According to r2SCAN+rVV10, Rb2LiIrCl6 (P-3m1) has a cohesive energy with SOC of 3.50 eV per atom.